DFT results

With r2SCAN, we obtain for Zr<sub>5</sub>Li<sub>2</sub>N<sub>7</sub> [No. 160] a unit cell volume (hexagonal axes) of 486.8 Å³, a number of atoms in the cell of 42 and a volume per atom of 11.59 Å³.

Calculations on barium diazide [No. 11] with r2SCAN yield a unit cell volume of 227.5 Å³ and a number of formula units Z of 2.

With Stillinger-Weber (force field), we obtain for Zn<sub>4</sub>SSe<sub>2</sub>Te [No. 5] a unit cell volume of 376.7 Å³ and a number of atoms in the cell of 16.

With r2SCAN+rVV10, we obtain for KTaCl6 [C2/c] a volume of the conventional unit cell (Z = 4) of 830.1 Å³ and a volume per atom of 25.94 Å³.